Calculated properties

According to DFT-HSE06, rock-salt EuO has a volume of the unit cell of 134.4 Å³ and a number of atoms in the cell of 8.
At the DFT-HSE06 level, CdSSeZn (space group No. 8) shows a volume of the unit cell of 388.4 Å³ and a number of formula units Z of 4.
At the SevenNet-0 (machine-learned potential) level, AlCu$_4$Si (space group No. 187) shows a volume of the unit cell (6 atoms) of 75.09 Å³ and a volume per atom of 12.52 Å³.
According to r2SCAN+rVV10, ScTeCl (space group Cccm) has a volume of the unit cell of 718.8 Å³, a number of formula units Z of 8 and a volume per atom of 29.95 Å³.
According to DFT-r2SCAN, Cu$_2$InS$_3$ (space group No. 9) has a volume of the unit cell of 475.4 Å³ and a number of atoms in the cell of 24.
According to DFT-PBEsol, IrMo$_2$Ni (space group No. 25) has a volume of the unit cell of 54.96 Å³ and a number of formula units Z of 1.
According to r2SCAN+rVV10, O$_5$V$_2$ (space group No. 14) has a volume of the unit cell (14 atoms) of 155.1 Å³.
At the PET-MAD-S 1.6 (machine-learned potential) level, LaMgO$_4$Y (space group No. 107) shows a volume of the unit cell (Z = 2) of 176.9 Å³.